* RaCo₂P₂ (#139): HSE theoretical band gap 0.00 eV
* glassy SiCaPTiOx (Si:Ca:P:Ti = 72:16:6:6): r²SCAN+rVV10 (remark: a learned potential made the glass) harmonic heat capacity (500 K) 0.935 J/(g K), harmonic heat capacity (600 K) 0.991 J/(g K)